Computed values

Sr4Ni3O10 (Cmce) was studied in r²SCAN, where its E_f equals -2.0 eV/atom.